DFT results

WNi2 (space group Immm)
functional: OFR2
cell volume: 72.19 Å³
number of formula units Z: 2
volume per atom: 12.03 Å³

CoPb (space group C2/m)
functional: r²SCAN+rVV10
unit cell volume: 281.0 Å³
number of formula units Z: 8

MgAl2SnO6 (space group R3)
functional: DFT-r2SCAN
unit cell volume (hexagonal axes, Z = 3): 291.3 Å³
volume per atom: 9.710 Å³

NaBaHg2Sn2 (space group P-6m2)
functional: DFT-PBE
conventional cell volume: 178.0 Å³
number of atoms in the cell: 6